Computed values

gallium monoarsenide (GaAs), tellurium–carbon defect pair (Te_As–C_As) | HSE | E_bind (E_F at the VBM, positive = bound): 0.35 eV | E_bind (E_F at midgap, positive = bound): 0.35 eV | E_bind (E_F at the CBM, positive = bound): 0.35 eV | E_bind (neutral pair from neutral constituents, positive = bound): 1.69 eV
La8Ni2Ir [C2/m] | r²SCAN | product of resistivity and electron mean free path along the least favourable axis: 35.0 ×10⁻¹⁶ Ω m² | spin polarization of the current: -4 %
Ga2AlN3 [Imm2], interstitial H, in the growth that favours it most | r2SCAN with HSE06 band edges | formation energy (E_F = E_g/2): 1.92 eV
TiNiGe [P-6m2], on the lattice of TiIrGe | r2SCAN+rVV10 (remark: doubtful) | net magnetization: 0.03 μ_B/atom
CdHg2Zn3Te6 (cadmium mercury zinc telluride) [Pmm2] | GGA-PBEsol | volume: 31.0 Å³/atom
yttrium(III) fluoride (YF3) [P63/m], interstitial fluorine | r2SCAN with HSE06 band edges | (0/+1) CTL above the VBM: 1.34 eV | (0/+1) CTL below the CBM: 9.09 eV | (-1/0) CTL above the VBM: 4.22 eV | (-1/0) CTL below the CBM: 6.21 eV
Zn2Ba2AsPO [Cm] | r²SCAN | hole effective mass along the b axis: 0.28 m0 | valence-band hole effective mass at an angle of 3° to the reciprocal axis c*: 1.3 m0 | valence-band hole effective mass at an angle of 3° to a: 2.3 m0
TiBO3 [C2/c] | r2SCAN+U | RMS atomic displacement (Ti, a axis, 298 K): 0.061 angstrom | rms displacement of Ti along the b axis at 298 K: 0.061 angstrom | rms displacement of Ti along c at 298 K: 0.061 angstrom | RMS atomic displacement (B, a axis, 298 K): 0.065 angstrom | rms displacement of B along the b axis at 298 K: 0.063 angstrom | rms displacement of B along c at 298 K: 0.071 angstrom
Cu2ScLuO2S2 [P4mm] | GGA-PBEsol (remark: doubtful: two programs disagree under PBEsol) | average ε_∞: 8.355 | direction-averaged n(0): 2.890
K2RaSnTe4 [I-42m] | r2SCAN+rVV10 | density-of-states mass of conduction electrons: 0.39 m0 | effective density of states in the conduction band at room temperature: 6.1e+18 cm^-3 | energy separation to the next conduction band: 1.70 eV | hole effective mass: 0.94 m0 | density of states effective mass of holes: 1.2 m0 | valence band effective density of states N_v at room temperature: 3.1e+19 cm^-3
Cs2CeGdS4 (cesium cerium gadolinium sulfide) [P-3m1] | r2SCAN+rVV10 | net magnetization: 0.00 μ_B/atom
Bi4V2O11 (bismuth vanadium oxide) [P-1], europium-on-bismuth substitution, 2i site at (0.25, 0.47, 0.66) | r2SCAN with HSE06 band edges | ZPL position for hole capture by a center of charge -1: 2.22 eV | relaxation energy E_rel (hole capture, initial charge -1): 0.51 eV | average vibrational quantum for hole capture by a center of charge -1: 55 meV | lower bound to the Huang-Rhys S factor for hole capture at a centre in charge state -1: 9.3 | classical nonradiative hole-trapping barrier (defect charge -1 before capture): 1.42 eV | E_em (radiative h⁺ capture, initial charge -1): 1.71 eV
intermetallic Sc2Ga5Al [Pbam] | r²SCAN (remark: metallic, and in good metals electrons carry most of the heat) | B/G: 1.66 | longitudinal acoustic velocity: 5.16 km/s | transverse elastic wave velocity v_t: 2.98 km/s | Debye sound velocity v_D: 3.31 km/s | θ_Debye: 384 K | lower limit of lattice thermal conductivity: 0.94 W/(m·K)
CsAgHgCl4 (cesium silver mercury chloride) [P21/m] | r2SCAN+rVV10 | NN Hg–Cl separation: 2.42 angstrom | NN Ag–Cl separation: 2.61 angstrom | NN Cs–Cl separation: 3.38 angstrom
HfSi3O8 [Immm] | GGA-PBEsol | bulk modulus: 264 GPa
half-Heusler BiNiY | r²SCAN | hole polaron coupling constant α: 0.081 | electron Fröhlich coupling constant: 0.15
intermetallic K2In3 [I4/mmm] | r²SCAN | smallest indium–indium separation d_min: 2.79 angstrom | smallest potassium–potassium separation d_min: 3.32 angstrom | NN K–In separation: 3.64 angstrom
Mg5Be3S6Se2 [P3m1] | r²SCAN | E_f: -1.35 eV/atom
intermetallic HfZr3 [Imm2] | r²SCAN | computed band gap in the presence of spin-orbit coupling: 0.00 eV
NbV2C (niobium vanadium carbide) [C2/m] | r²SCAN | volume: 12.7 Å³/atom
InSe2 [C2/m], holes | HSE06 + spin-orbit coupling | maximum S²σ/τ at room temperature: 11 ×10¹⁰ W/(m K² s) | maximum S²σ/τ at 600 K: 26 ×10¹⁰ W/(m K² s) | maximum S²σ/τ at 900 K: 42 ×10¹⁰ W/(m K² s)
Sr2NiHfO6 (strontium nickel hafnium oxide) [Fm-3m] | r2SCAN+U | shear modulus G: 114 GPa | modulus of elasticity: 282 GPa | Poisson ratio: 0.24 | theoretical density: 7.06 g cm⁻³ | B: 180 GPa | A_U: 0.12
lithium rubidium molybdate (RbLiMoO4) [Cc] | r²SCAN | size of the Li NMR quadrupolar coupling C_Q: 0.045 MHz | highest NQR transition frequency for Li: 0.022 MHz | principal component of the electric field gradient at the molybdenum site: -1.00 ×10²¹ V/m² | EFG asymmetry (Mo): 0.96 | size of the Mo NMR quadrupolar coupling C_Q: 0.534 MHz | highest NQR transition frequency for Mo: 0.142 MHz
SrLaCuSe3 (strontium lanthanum copper selenide) [Cmcm] | r2SCAN+rVV10 | electron effective mass along the a axis: 0.43 m0 | electron m* (∥ b): 1.1 m0 | electron effective mass along [001]: 1.1 m0